monoclinic Zr3CoSi3 (C2/m), substitutional Mo impurity at the Zr site (MoZr) (7-fold site), 1 in every 18 substituted
functional: DFT-HSE06
substitution energy: 2.03 eV

orthorhombic YGaSi (Imma)
functional: DFT-r2SCAN
principal component of the electric field gradient at the yttrium site: 1.57 ×10²¹ V/m²
EFG asymmetry parameter η at the Y site: 0.16
principal component of the electric field gradient at the gallium site: -0.76 ×10²¹ V/m²
EFG asymmetry parameter η at the Ga site: 0.67
Ga quadrupolar coupling magnitude: 3.15 MHz
maximum gallium nuclear quadrupole resonance (NQR) frequency: 1.69 MHz

monoclinic MgBe2S3 (Cc)
functional: DFT-r2SCAN
elastic constant C11: 149 GPa
elastic constant C12: 57.6 GPa
elastic constant C13: 40.0 GPa
elastic constant C22: 152 GPa
elastic constant C23: 46.3 GPa
elastic constant C33: 147 GPa

fcc Au, -3% [001] uniaxial strain
functional: OFR2
remark: doubtful: the k-mesh, or the interpolation on it, may be too coarse
total energy per atom referenced to zero strain: -0.237 meV atom⁻¹
longitudinal stress in uniaxial tension (+) or compression (−): -0.557 GPa

V4PdSi5 (P4/mmm)
functional: DFT-HSE06
ΔEf: -0.25 eV per atom

cubic Li6PO5I (F-43m), lattice fixed to that of Li6PO5Br
functional: DSH
calculated bandgap: 8.71 eV

CsCl-type HoRh
functional: r²SCAN+D3
remark: 4f moments left out
magnetic moment: 0.00 μB per atom

trigonal Ba3InTe2O9 (P-3m1)
functional: DFT-r2SCAN
bare plasma frequency ωpl: 2.60 eV
root mean square (RMS) electron velocity on the Fermi surface: 4.59 ×10⁵ m/s
figure of merit ρ0λ: 36.9 ×10⁻¹⁶ Ω m²
lowest free-carrier plasma energy: 2.51 eV
largest principal plasma frequency: 2.64 eV
electrical resistivity times electron mean free path (ρ·λ) for transport along the best axis: 34.8 ×10⁻¹⁶ Ω m²

trigonal VHfWC3 (P-3m1)
functional: DFT-HSE06
remark: doubtful: it includes the strain energy of another functional's geometry
ΔEf: -0.43 eV per atom

orthorhombic Al2GeS4 (Cccm)
functional: DFT-r2SCAN
⟨V_Bader⟩(Al): 5.1 Å³
⟨V_Bader⟩(Ge): 19.0 Å³
⟨V_Bader⟩(S): 29.1 Å³

tetragonal Sr4BaO5 (I4/m)
functional: DFT-r2SCAN
remark: doubtful
mh* (harmonic average over directions): 0.920 m₀

monoclinic Pd8Cu2Ge (C2/m)
functional: DFT-r2SCAN
elastic constant C44: 68.8 GPa
elastic constant C55: 26.7 GPa
elastic constant C66: 60.4 GPa
elastic constant C15: -28.3 GPa
elastic constant C25: -5.6 GPa
elastic constant C35: 22.3 GPa

orthorhombic Ca2AuSi2 (Immm)
functional: DFT-r2SCAN
shear modulus: 41 GPa
tensile modulus: 101 GPa

rhombohedral CoAgNi5 (R3m), lattice fixed to that of CoAgCu5
functional: DFT-r2SCAN
magnetic moment: 0.81 μB per atom

orthorhombic Mg3Ir2Ga9 (Immm)
functional: DFT-r2SCAN
interband imaginary permittivity ε″ at 3 eV: 22
interband imaginary permittivity ε″ at 5 eV: 8.8

tetragonal K2RaIrO4 (I-4m2)
functional: DFT-r2SCAN
Bader partial charge averaged over K sites: 0.83 e
Bader partial charge averaged over Ra sites: 1.62 e
Bader partial charge averaged over Ir sites: 1.36 e
Bader partial charge averaged over O sites: -1.16 e